{"compound": "LiPtAs", "space_group": "No. 216", "method": "r2SCAN", "unit cell volume [Å³]": 198.5, "number of atoms in the cell": 12}
{"compound": "YAcPtS3", "space_group": "No. 63", "method": "r2SCAN", "unit cell volume (Z = 4) [Å³]": 527.8, "volume per atom [Å³]": 21.99}
{"compound": "Lu2Si2O7", "space_group": "P41212", "method": "r2SCAN", "unit-cell volume (44 atoms) [Å³]": 513.9}
{"compound": "Mg3ZnCr8F48", "space_group": "No. 2", "method": "r²SCAN+U+rVV10", "cell volume V [Å³]": 706.2, "number of formula units Z": 1}
{"compound": "Au2Pb", "space_group": "No. 141", "method": "r²SCAN+SOC", "unit cell volume [Å³]": 257.9, "number of atoms in the cell": 12}
{"compound": "LiCd", "space_group": "No. 227", "method": "PET-OMAD-S (machine-learned potential)", "volume of the conventional unit cell [Å³]": 287.5, "number of atoms in the cell": 16, "volume per atom [Å³]": 17.97}
{"compound": "Tl2PtBr5Cl", "space_group": "No. 107", "method": "PBEsol", "volume of the unit cell [Å³]": 511.3, "number of formula units Z": 2}
{"compound": "La2PdSn8", "space_group": "No. 123", "method": "r2SCAN", "cell volume [Å³]": 290.7, "number of formula units Z": 1}
{"compound": "In2GaAlP4", "space_group": "No. 156", "method": "HSE06", "cell volume V [Å³]": 184.1, "number of formula units Z": 1, "volume per atom [Å³]": 23.01}
{"compound": "RuRh4", "space_group": "No. 87", "method": "SevenNet-0 (machine-learned potential)", "unit cell volume (10 atoms) [Å³]": 142.0}
{"compound": "rock-salt EuO", "method": "PBEsol", "cell volume V (Z = 4) [Å³]": 122.5}
{"compound": "CaGeCS", "space_group": "Pmm2", "method": "PBE", "conventional cell volume (Z = 1) [Å³]": 81.24}
{"compound": "MgMnB4", "space_group": "No. 55", "method": "r2SCAN", "conventional cell volume (24 atoms) [Å³]": 208.6}
{"compound": "Li4UF8", "space_group": "No. 62", "method": "r²SCAN+U", "cell volume V [Å³]": 563.7, "number of formula units Z": 4}
{"compound": "Lu4V4GeSi3", "space_group": "No. 38", "method": "r2SCAN", "conventional cell volume [Å³]": 429.6, "number of formula units Z": 2, "volume per atom [Å³]": 17.90}
{"compound": "Ti3MoC3N", "space_group": "R3m", "method": "PBEsol", "volume of the unit cell (hexagonal axes) [Å³]": 234.8, "number of formula units Z": 3}
{"compound": "Fe2PtCo2NiGa2", "space_group": "No. 115", "method": "SevenNet-l3i5 (machine-learned potential)", "volume of the conventional unit cell [Å³]": 100.4, "number of formula units Z": 1}
{"compound": "paraelectric LiNbO3", "method": "PBEsol", "unit cell volume (hexagonal axes, Z = 6) [Å³]": 317.4}
{"compound": "Cu2CdSnS2Se2", "space_group": "C2", "method": "SOGGA", "cell volume (Z = 2) [Å³]": 353.0, "volume per atom [Å³]": 22.07}
{"compound": "FrRb2Br3", "space_group": "No. 164", "method": "PET-MAD-S 1.6 (machine-learned potential)", "unit cell volume [Å³]": 270.4, "number of atoms in the cell": 6}
{"compound": "Ba2SnPbOs2O12", "space_group": "C2", "method": "PBEsol", "volume of the conventional unit cell (Z = 2) [Å³]": 581.2}
{"compound": "Al3Pb", "space_group": "No. 221", "method": "PBE", "cell volume (4 atoms) [Å³]": 86.17, "volume per atom [Å³]": 21.54}
{"compound": "BaSr2CaCu", "space_group": "No. 123", "method": "r2SCAN", "unit cell volume [Å³]": 225.2, "number of atoms in the cell": 5, "volume per atom [Å³]": 45.05}
{"compound": "Na2HgBr4", "space_group": "No. 65", "method": "PBEsol", "unit cell volume (Z = 2) [Å³]": 410.0}
{"compound": "Al2GeS", "space_group": "No. 122", "method": "HSE06", "unit-cell volume [Å³]": 351.6, "number of formula units Z": 4}
{"compound": "L12 Pd3Pb", "method": "HSEsol", "unit cell volume (Z = 1) [Å³]": 64.88}
{"compound": "ordered Cd0.5Zn0.5Te", "space_group": "No. 156", "method": "r2SCAN", "unit-cell volume (4 atoms) [Å³]": 127.3}
{"compound": "La2Rh3Bi", "space_group": "No. 166", "method": "r²SCAN+rVV10", "cell volume (hexagonal axes) [Å³]": 373.7, "number of atoms in the cell": 18}
{"compound": "Fr3Ca2Cl7", "space_group": "I4/mmm", "method": "r²SCAN+rVV10", "volume of the conventional unit cell [Å³]": 813.4, "number of formula units Z": 2}
{"compound": "Na2Zn2SiSe", "space_group": "No. 99", "method": "PBEsol", "cell volume V (6 atoms) [Å³]": 122.3}
{"compound": "ordered Mg0.5Zn0.5O2H2", "space_group": "No. 10", "method": "r²SCAN+rVV10", "cell volume (10 atoms) [Å³]": 78.50}
{"compound": "CoNiSi2", "space_group": "No. 31", "method": "PBE", "cell volume (8 atoms) [Å³]": 95.72}